{"formula": "ScNiAuZn", "sg": "F-43m", "case": "197Au Mössbauer spectrum", "xc": "DFT (r2SCAN)", "ΔEQ(Au) [mm/s]": 0.00}